tetragonal SrBaTi2O6 (No. 123) by MACE-MPA-0 (machine-learned potential) => cell volume 126.9 Å³, number of formula units Z 1
tetragonal Mg2SSe (No. 115) by DFT-PBEsol => cell volume 97.15 Å³, number of formula units Z 1, volume per atom 24.29 Å³
trigonal NiRu2Al3 (No. 164) by DFT-PBE => cell volume (6 atoms) 78.21 Å³
monoclinic Sr2CdTeO6 (No. 12) by DFT-r2SCAN => cell volume 275.4 Å³, number of atoms in the cell 20, volume per atom 13.77 Å³
monoclinic Cs2UCl7 (No. 15) by r²SCAN+U => cell volume (40 atoms) 1378 Å³
orthorhombic Au2NiAg3In2 (No. 21) by vdW-DF-cx => cell volume (16 atoms) 273.2 Å³
hexagonal LuSeH (No. 187) by DFT-PBEsol => cell volume 44.88 Å³, number of atoms in the cell 3, volume per atom 14.96 Å³
rhombohedral Sb2TeSe2 (No. 160) by rev-vdW-DF2 => cell volume (hexagonal axes) 432.6 Å³, number of atoms in the cell 15
cubic TaPd7 (No. 225) by DFT-PBEsol => cell volume 473.5 Å³, number of atoms in the cell 32, volume per atom 14.80 Å³
HfCo2Al5 (I4/mmm) by DFT-r2SCAN => cell volume 226.2 Å³, number of formula units Z 2
rhombohedral PbCdS2 (No. 160) by DFT (LDA) => cell volume (hexagonal axes) 337.8 Å³, number of formula units Z 3
rhombohedral Cs4KCuSb2 (No. 166) by r²SCAN+rVV10 => cell volume (hexagonal axes) 1015 Å³, number of formula units Z 3, volume per atom 42.30 Å³